DFT results

With AM05, we obtain for tetragonal AuLa2Sb [P4/mmm, #123] a mean atomic volume of 27.8 Å^3/atom.
With DFT-PBEsol, we obtain for rhombohedral InGeTe [R-3m, #166] a formation energy from the elements of -0.16 eV atom⁻¹.
Calculations on orthorhombic Bi4Eu3Li4 [Immm, #71] with r2SCAN+rVV10 yield a ħω_p of 1.94 eV, a root-mean-square Fermi velocity of 3.32 ×10⁵ m/s, an interconnect figure of merit ρλ of 52.9 ×10⁻¹⁶ Ω m², a minimum plasma energy ħω_p of 1.01 eV, a plasma frequency along the direction where it is highest of 2.75 eV and a ρ_0λ along the best axis of 34.5 ×10⁻¹⁶ Ω m².
With DFT (r2SCAN), we obtain for orthorhombic Al2GaP3 [Imm2, #44] (+2% axial strain in the [100] direction) a lowest zone-center optical phonon frequency (negative if imaginary) of 121.2 cm⁻¹, a mean κ_lat (T = 300 K) of 44.00 W/(m K) and a mean κ_lat of the monoisotopic crystal at T = 300 K of 45.16 W/(m K).
Calculations on free holes in orthorhombic Sn2Al2Sr3 [Immm, #71] with r2SCAN+SOC (remark: The undoped crystal's own electrons and holes change the coefficient by 10 μV/K or more up to 10²¹ per cm³ at 300 K, up to 10²¹ at 600 K and up to 10²¹ at 900 K, and the second set's often at heavier doping and lower temperature too. Those values, of which some even have their sign reversed, hang on the overlap, and on giving electrons and holes the same relaxation time. r2SCAN can close a real gap. HSE06 gives these bands no gap) yield a thermoelectric power (TEP) at 600 K with doping of 1e+18 per cubic centimetre of -6 μV K⁻¹, a thermoelectric power (TEP) at 600 K with doping of 1e+19 per cubic centimetre of -6 μV K⁻¹, a thermoelectric power (TEP) at 600 K with doping of 1e+20 per cubic centimetre of -6 μV K⁻¹ and a thermoelectric power (TEP) at 600 K with doping of 1e+21 per cubic centimetre of -11 μV K⁻¹.
With DFT-PBEsol, we obtain for tetragonal Ni9Co2As [P4/mmm, #123] ((001) in-plane biaxial strain of -2.4%) a cell parameter a of 3.403 Å, a length of lattice vector c of 10.78 Å, a crystallographic density D_x of 9.590 g/cm³, a mean NN distance of 2.406 Å, a shortest Co–X distance (X in the first shell) of 2.406 Å and a first-shell Co bond distance (max.) of 2.452 Å.
Calculations on orthorhombic TiLiRb2F6 [Immm, #71] with r2SCAN+U yield an effective mass of electrons of 23.00 m_e.
With DFT (r2SCAN), we obtain for Y2CuZn [P4/mmm] a wavelength of the reflectance dip of 430 nm and a reflectance at the dip minimum of 38 %.
Calculations on WHfS4 [P-6m2] with HSE06+D3(BJ) yield a D(E) averaged from about 0.2 eV below to about 0.2 eV above E_F of 0.152 states/eV per atom.
Calculations on monoclinic Y3PTe2 [C2/m, #12] with hybrid DFT (HSE06) yield a calculated bandgap of 0.00 eV.
With r2SCAN shifted to the HSE06 gap, we obtain for Mg4Nb2O9 [P-3c1] a refractive index for 589 nm light polarised normal to the c axis of 2.03 and a refractive index along the c axis at 589 nm of 1.95.
Calculations on orthorhombic Ag5SbS4 [Cmc2_1, #36] with DFT (r2SCAN) yield a most intense Raman peak of 335 cm⁻¹, a percentage share of the strongest Raman line in the spectrum's area of 45, an absolute Raman scattering efficiency of the strongest line of 7300 ×10⁻⁹ per cm per sr, a Raman scattering efficiency integrated over the whole spectrum of 16000 ×10⁻⁹ per cm per sr and a mean optical dielectric constant of 8.71.
Calculations on a neutral Rb vacancy in Rb2CaAgF6 [P4/mmm] (30-atom cell, from the pure elements) with DFT-PBEsol yield an E_form of 4.52 eV.
Calculations on S vacancy in SrCuInS3 [P21/m] (site 2e at 0.78 0.25 0.47, in the growth that favours it most) with r2SCAN with HSE06 band edges yield a formation energy (E_F = E_g/2) of 1.71 eV.
With r2SCAN+U, we obtain for CeFe2GeO6 [C2/m] an average Bader charge of Ce of 2.39 e, an average Bader charge of Fe of 1.42 e, an average Bader charge of Ge of 2.54 e and an average Bader charge of O of -1.29 e.
With DFT (r2SCAN), we obtain for triclinic CrCe6Si2S14 [P1, #1] an E_above_hull of 0.0 meV/atom, a crystal binding energy relative to isolated atoms of 5.30 eV atom⁻¹ and a crystallographic density D_x of 4.42 g/cm³.
Calculations on rhombohedral AuSr2O2Cl [R-3m, #166] with DFT-PBEsol yield an elastic stiffness c33 of 83.69 GPa, an elastic stiffness c44 of 14.24 GPa, a Poisson's ratio (Hill) of 0.351, a longitudinal acoustic velocity (polycrystalline average) of 3.735 km s⁻¹, a transverse sound velocity v_t of the polycrystalline aggregate of 1.790 km s⁻¹ and a Debye characteristic temperature from elastic data of 215.1 K.
With DFT-PBEsol, we obtain for tetragonal Cu4Ti3 [I4/mmm, #139] (-0.75% axial strain in the [110] direction) a cell parameter a of 3.085 Å, a length of lattice vector c of 19.67 Å, a crystallographic density D_x of 7.059 g/cm³, a mean NN distance of 2.547 Å, a shortest Ti–X distance (X in the first shell) of 2.577 Å and a first-shell Ti bond distance (max.) of 3.113 Å. When unstrained Cu4Ti3 (tetragonal, I4/mmm) is measured, a = 3.13, c = 19.94 Å.
With MACE-MPA-0 (machine-learned potential), we obtain for cubic CuInLa2 [Fm-3m, #225] a lowest zone-center optical phonon frequency (negative if imaginary) of 20.58 cm⁻¹.
With r2SCAN+rVV10, with independent particles, we obtain for tetragonal RuLa3N4F [I4/mcm, #140] an optical constant k of the film at 248 nm of 1.47 and a n_film(248 nm) of 2.47.
With DFT (r2SCAN), we obtain for CaCu5-type Cu5Eu a volume-normalized absorption cross section of a small nanosphere in water (400–700 nm) of 26 μm²/μm³ and a volume-normalized absorption cross section of a small nanosphere in water (700–1350 nm) of 3.7 μm²/μm³.
With DFT (r2SCAN), we obtain for Zr4SbAs2P [P-6m2] an Im ε_inter at ħω = 3 eV of 11 and an Im ε_inter at ħω = 5 eV of 9.5.
Calculations on Fe2Si3 [Pbcn] with DFT (r2SCAN) yield a calculated lowest direct bandgap of 0.63 eV.
Calculations on O at the S position (O_S) in rhombohedral Pt2RbS3 [R-3m, #166] with r2SCAN with HSE06 band edges yield a number of unpaired electrons in the 0 charge state of 0.00 and a number of unpaired electrons in the -1 charge state of 1.